First-principles data

Y3RuCu in Pmmn | r²SCAN | electrons per atom (filled shells, Y 4d) 2.0 | band centre from the Fermi level (filled shells, Y 4d) -1.77 eV | electrons per atom (filled shells, Ru 4d) 7.6 | band centre from the Fermi level (filled shells, Ru 4d) -1.99 eV | electrons per atom (filled shells, Cu 3d) 9.7 | band centre from the Fermi level (filled shells, Cu 3d) -3.30 eV